calcium cadmium phosphide (CaCd2P2) (P-3m1) by vdW-DF-cx => cell volume (5 atoms) 110.1 Å³
barium osmium hydride (Ba2OsH6) (Fm-3m) by OFR2 => unit-cell volume 504.4 Å³, number of formula units Z 4, volume per atom 14.01 Å³
MoSeTe (P-6m2) by PBE+D3(BJ) => volume of the unit cell 130.2 Å³, number of atoms in the cell 6
RuAuSn4 (P4/mmm) by DFT-PBEsol => conventional cell volume 134.9 Å³, number of formula units Z 1
intermetallic BaCu (Cmcm) by r²SCAN+SOC (remark: doubtful: it relaxed to a cell whose proportions differ from the given one's by over 8%) => unit cell volume (8 atoms) 277.5 Å³
AcWN3 (Pca21) by hybrid DFT (HSE06) => cell volume 536.4 Å³, number of atoms in the cell 40
HgCd2Mg2SeTe4 (Cm) by DFT (r2SCAN) => volume of the conventional unit cell 666.6 Å³, number of formula units Z 2
MoZr4C4N (P6_3/mmc) by DFT (r2SCAN) => conventional cell volume (20 atoms) 244.0 Å³